DFT results

Calculations on β-BiAsO4 (at 600 kelvin) with r2SCAN meta-GGA yield a median free path (heat carriers) of 1.6 nm, a median speed (heat carriers) of 1.9 km/s and a median lifetime (heat carriers) of 1.2 ps.
With r2SCAN meta-GGA, we obtain for DyBi2O4I [P4/mmm] (at 600 K) a median free path (heat carriers) of 7.1 nm, a median speed (heat carriers) of 1.9 km/s and a median lifetime (heat carriers) of 4.3 ps.
With r2SCAN+U, we obtain for NiMnO2F2 [P2/c] (at 600 kelvin) a median free path (heat carriers) of 16 nm, a median speed (heat carriers) of 3.6 km/s and a median lifetime (heat carriers) of 4.0 ps.
Calculations on Sr2Ca(BO3)2 [C2/m] (at 300 kelvin) with r2SCAN meta-GGA yield a median free path (heat carriers) of 16 nm, a median speed (heat carriers) of 3.3 km/s and a median lifetime (heat carriers) of 4.2 ps.
With r2SCAN+rVV10, we obtain for MgGaAlTe2Se2 [P1] (at 300 kelvin) a median free path (heat carriers) of 91 nm, a median speed (heat carriers) of 2.0 km/s and a median lifetime (heat carriers) of 43 ps.
Calculations on Ag2NiCrF7 weberite (at 300 kelvin) with r2SCAN+U yield a median free path (heat carriers) of 1.0 nm, a median speed (heat carriers) of 1.7 km/s and a median lifetime (heat carriers) of 0.71 ps.
With r2SCAN+rVV10, we obtain for Ca6P3N [R-3] (at 300 kelvin) a median free path (heat carriers) of 48 nm, a median speed (heat carriers) of 2.9 km/s and a median lifetime (heat carriers) of 16 ps.
With r2SCAN meta-GGA, we obtain for ZnSn2F6 [P21/c] (at 300 K) a median free path (heat carriers) of 6.5 nm, a median speed (heat carriers) of 1.3 km/s and a median lifetime (heat carriers) of 4.9 ps.
Calculations on Ga3AlN4 [Cm] (at 300 K) with r2SCAN meta-GGA yield a median free path (heat carriers) of 660 nm, a median speed (heat carriers) of 4.3 km/s and a median lifetime (heat carriers) of 130 ps.
Calculations on Ca3RuO6 [R-3] (at 600 kelvin) with r2SCAN meta-GGA yield a median free path (heat carriers) of 21 nm, a median speed (heat carriers) of 3.2 km/s and a median lifetime (heat carriers) of 5.5 ps.
Calculations on MgZrIrIn [F-43m] (at 600 kelvin) with r2SCAN meta-GGA yield a median free path (heat carriers) of 11 nm, a median speed (heat carriers) of 2.2 km/s and a median lifetime (heat carriers) of 4.6 ps.
Calculations on beta-Si3N4 (at 600 kelvin) with r2SCAN meta-GGA yield a median free path (heat carriers) of 81 nm, a median speed (heat carriers) of 5.8 km/s and a median lifetime (heat carriers) of 14 ps.